DFT results

According to r2SCAN, SnPt₂La₆ in Immm, #71 has a La 5d partial density of states at the Fermi level per eV per La atom of 0.98, a La 4f partial density of states at the Fermi level per eV per La atom of 0.11, a Pt 5d partial density of states at the Fermi level per eV per Pt atom of 0.16, a Sn 5s partial density of states at the Fermi level per eV per Sn atom of 0.029 and a Sn 5p partial density of states at the Fermi level per eV per Sn atom of 0.34.